Calculated properties

With r²SCAN+rVV10, we obtain for non-crystalline HZO (Hf:Zr = 53:47) (remark: a learned potential made the glass) a lattice vibrational entropy at room temperature of 2.36 k_B per atom and a zero-point vibrational energy (ZPVE) of 67.8 meV/atom.
Calculations on non-crystalline arsenic-antimony-tellurium (6 at.% As, 8 at.% Sb and 86 at.% Te) with r²SCAN+rVV10 (remark: a learned potential made the glass) yield a lattice vibrational entropy at room temperature of 6.22 k_B per atom and a zero-point vibrational energy (ZPVE) of 16.4 meV/atom.
With r2SCAN meta-GGA, we obtain for amorphous iron-phosphorus (76 at.% Fe and 24 at.% P) (remark: a learned potential made the glass) a lattice vibrational entropy at room temperature of 3.33 k_B per atom and a zero-point vibrational energy (ZPVE) of 41.0 meV/atom.
With r²SCAN+rVV10, we obtain for non-crystalline IZO (In:Zn = 72:28) (remark: a learned potential made the glass) a lattice vibrational entropy at room temperature of 2.78 k_B per atom and a zero-point vibrational energy (ZPVE) of 58.6 meV/atom.
With r²SCAN+rVV10, we obtain for amorphous Hf79Y21 oxynitride with 8% N (remark: a learned potential made the glass) a lattice vibrational entropy at room temperature of 2.50 k_B per atom and a zero-point vibrational energy (ZPVE) of 65.5 meV/atom.
With r²SCAN+rVV10, we obtain for non-crystalline tin-germanium-selenium (12 at.% Sn, 16 at.% Ge and 72 at.% Se) (remark: a learned potential made the glass) a lattice vibrational entropy at room temperature of 5.03 k_B per atom and a zero-point vibrational energy (ZPVE) of 26.5 meV/atom.
Calculations on non-crystalline In-Sn-W-Si-O (cation ratio In:Sn:W:Si = 38:34:18:10) with r²SCAN+rVV10 (remark: a learned potential made the glass) yield a lattice vibrational entropy at room temperature of 2.45 k_B per atom and a zero-point vibrational energy (ZPVE) of 71.4 meV/atom.
With r²SCAN+rVV10, we obtain for amorphous Zr55Ti45 oxide (remark: a learned potential made the glass) a lattice vibrational entropy at room temperature of 2.13 k_B per atom and a zero-point vibrational energy (ZPVE) of 71.7 meV/atom.